Q: What does r2SCAN meta-GGA give for Y2CoSi3 [Fmmm]?
A: The computed bandgap is 0.0 eV.

Task: estimate the HSE06 hybrid DFT result for Au5AsS4 [P-1, no. 2].
Answer: computed bandgap 0.0 eV

Task: estimate the HSE06 hybrid DFT result for TlScGeSe3 [P2_1/m, no. 11].
Answer: computed bandgap 1.4 eV

Task: estimate the optB88-vdW result for Pt2Ag3(10-11) [R-3m, no. 166] (thickness t = 9.6 Å).
Answer: computed bandgap 0.0 eV

Task: estimate the HSE06 hybrid DFT result for K2Li2CeS4 [C2/m, no. 12].
Answer: computed bandgap 2.2 eV

Q: What does HSE06 hybrid DFT give for CaAl3SiN5 [P2_1, no. 4]?
A: The computed bandgap is 5.1 eV.

Q: What does r2SCAN meta-GGA give for LaCoHf2N4 [Cmcm]?
A: The computed bandgap is 0.0 eV.

Task: estimate the HSE06 hybrid DFT result for Sr2Y2O5 [Cmce].
Answer: computed bandgap 5.2 eV

Q: What does HSE06 hybrid DFT give for Ba4GeSb [C2/c, no. 15]?
A: The computed bandgap is 0.0 eV.

Q: What does HSE06 hybrid DFT give for TiCu2 [P6_3/mmc, no. 194]?
A: The computed bandgap is 0.0 eV.

Task: estimate the r2SCAN meta-GGA result for YRh2 [Fd-3m, no. 227].
Answer: computed bandgap 0.0 eV

Q: What does r²SCANh give for BaCrRuH6 [Cc, no. 9]?
A: The computed bandgap is 1.8 eV.